Calculated properties

1T-ZrTe2 (P-3m1) by r2SCAN+D3(BJ) -> volume of the unit cell 92.15 Å³, number of formula units Z 1